Calculated properties

formula; space group; case; functional; remark; result
NbHSeS; R3m; -; r2SCAN+SOC; -; r2SCAN-calculated gap including spin-orbit effects 1.62 eV
HLi; Fm-3m; -; r2SCAN; -; "H2 release energy 1.87 eV per molecule; relative mass loss Δm/m0 for the first H2 release step 12.68 %"
Mg4SSe3TeZn; P1; -; PBEsol; -; average volume per atom 26 Å3/atom
Be2MnP2; P-4m2; -; r2SCAN; -; bulk modulus 80 GPa
K3DyV2O8; P-3m1; -; r2SCAN; -; me* 1.80 m_0
AcCs2O6Pu; Fm-3m; -; r2SCAN; -; "E_hull 0.0 meV atom⁻¹; atomisation energy per atom 5.18 eV atom⁻¹; theoretical density 7.44 g/cm^3; formation energy with SOC -2.727 eV atom⁻¹"
K3Dy2TmSe6; C2/m; -; r2SCAN+rVV10 shifted to the HSE06 gap; -; "refractive index along c* at a wavelength of 589 nm 2.30; refractive index for 589 nm light polarised parallel to the a-axis 2.47; b-axis refractive index at 589 nm 2.47"
CaMgSe2; R-3m; Li substitutional on Mg, at the allowed chemical potentials that minimize its formation energy; r2SCAN with HSE06 band edges; further charges may be stable; "formation energy E_f of the defect with charge 0 for a Fermi level at the top of the valence band 1.12 eV; formation energy E_f of the defect with charge -1 for a Fermi level at the top of the valence band 1.20 eV"
Pd7Se6; P4/mmm; -; r2SCAN; -; heat of formation -0.3 eV atom⁻¹
MnSn2Y2; C2/m; -; r2SCAN; -; net magnetic moment μ 0.0 μB per atom
Ge2NbSi2Ta; C2/m; -; MACE-MPA-0 (machine-learned potential); -; heat of formation -0.3 eV atom⁻¹
C14H19NO; Pc; -; r2SCAN+rVV10; -; "2p-projected electron count per C site in the occupied bands 2.9; occupied C 2p band center relative to the valence band maximum -4.45 eV; 1s-projected electron count per H site in the occupied bands 0.7; occupied H 1s band center relative to the valence band maximum -5.15 eV; 2p-projected electron count per O site in the occupied bands 4.8; occupied O 2p band center relative to the valence band maximum -3.26 eV"